DFT results

formula & space group & functional & average hole effective mass (G0W0) [mₑ] \\
\hline
Ca$_4$BiI$_5$ & C2/m & G0W0 from r2SCAN, with spin-orbit coupling where it matters, averaged at 300 K, over all directions & 0.669 \\